K3Cu3Se2S (No. 63) (anion: S) was studied in r2SCAN+rVV10, where its ΔE_rxn for hydrolytic decomposition yielding H2S equals -0.08 eV per H₂O.